Calculated properties

Co4CuC4 (P-3m1); DFT (r2SCAN) (remark: the magnetic order is undecided); net moment: 0.78 μB per atom